Computed values

## Sc(OH)3 (R-3)
HSE results
conventional cell volume (hexagonal axes, Z = 12): 731.6 Å³

## Nb3VO8 (Cmmm)
r²SCAN results
unit cell volume: 275.6 Å³
number of atoms in the cell: 24

## ScNbRuIn (P4mm)
BEEF-vdW results
volume of the unit cell (4 atoms): 76.13 Å³
volume per atom: 19.03 Å³

## CaNi2Sn (P63/mmc)
r²SCAN results
cell volume V: 157.7 Å³
number of formula units Z: 2

## SrBiMn2ScO3 (I4mm)
r²SCAN results
volume of the unit cell: 270.1 Å³
number of formula units Z: 2
volume per atom: 16.88 Å³

## Ba2CdSeO6 (Fm-3m)
SCAN results
unit cell volume (Z = 4): 546.4 Å³

## ZrTi4 (I4/m)
EAM (force field) results
unit cell volume: 188.0 Å³
number of atoms in the cell: 10

## IrNi2InB (P4/mmm)
OFR2 results
unit-cell volume: 62.82 Å³
number of formula units Z: 1

## CuHg2TlTe4 (Cm)
HSE results
unit cell volume (16 atoms): 534.6 Å³
volume per atom: 33.41 Å³

## HfZrRuZn (I4/mmm)
PET-MAD-S 1.6 (machine-learned potential) results
volume of the unit cell: 282.2 Å³
number of formula units Z: 4
volume per atom: 17.64 Å³

## RbIrF7 (P-1)
r²SCAN results
unit cell volume: 283.7 Å³
number of formula units Z: 2

## SrCa2Zr3N6 (C2/m)
vdW-DF2 results
cell volume V: 349.3 Å³
number of atoms in the cell: 24

## TaV2Mo3 (I4/mmm)
GGA-PBEsol results
unit cell volume: 355.6 Å³
number of formula units Z: 4
volume per atom: 14.82 Å³

## CsBaLaCl6 (P-31c)
r2SCAN+rVV10 results
unit cell volume: 705.2 Å³
number of atoms in the cell: 18

## In12GeBi3 (P4/mmm)
r²SCAN results
volume of the unit cell (16 atoms): 435.7 Å³

## TaNbPdPt (P4mm)
r²SCAN results
volume of the conventional unit cell: 66.48 Å³
number of formula units Z: 1

## Y3ScTe6 (R-3)
r2SCAN+rVV10 results
volume of the unit cell (hexagonal axes, Z = 6): 2072 Å³

## YInGa (P3m1)
r²SCAN results
remark: doubtful: it relaxed to a cell whose proportions differ from the given one's by over 8%
cell volume V: 70.62 Å³
number of formula units Z: 1

## CoNiAl4 (P4/mmm)
PET-OMat-S (machine-learned potential) results
unit cell volume: 90.92 Å³
number of formula units Z: 1

## Mn8Co6Si4Bi5 (Cmmm)
r²SCAN results
volume of the unit cell (46 atoms): 774.2 Å³

## NaTi4BiO8 (R3m)
GGA-PBE results
cell volume V (hexagonal axes, Z = 3): 514.9 Å³
volume per atom: 12.26 Å³

## TaCo4Al3 (I4/mmm)
TM results
unit cell volume: 193.5 Å³
number of atoms in the cell: 16

## spinel ZnCr2S4 (Fd-3m)
vdW-DF2 results
unit cell volume: 1085 Å³
number of atoms in the cell: 56
volume per atom: 19.37 Å³

## Pd2AgAl (P4/mmm)
GGA-PBEsol results
cell volume V: 58.98 Å³
number of atoms in the cell: 4

## Li8CoO6 (P63cm)
r²SCAN results
unit cell volume: 277.8 Å³
number of formula units Z: 2

## Ca11GaP9 (Iba2)
r²SCAN results
cell volume V (84 atoms): 1915 Å³

## IrNiCuAl3 (P4mm)
HSEsol results
unit cell volume (Z = 1): 74.88 Å³

## CaYON (P4/mmm)
r²SCAN results
unit cell volume: 57.08 Å³
number of formula units Z: 1

## ThMn2Ge2 (I4/mmm)
r²SCAN results
conventional cell volume: 188.6 Å³
number of atoms in the cell: 10
volume per atom: 18.86 Å³

## Ti8NiBi2 (C2/m)
r²SCAN results
cell volume (22 atoms): 389.6 Å³

## SnGe2Si2C (P1)
PET-OMAD-S (machine-learned potential) results
unit cell volume: 227.4 Å³
number of atoms in the cell: 12

## lithium ruthenate (Immm)
MACE-MPA-0 (machine-learned potential) results
cell volume V (12 atoms): 109.4 Å³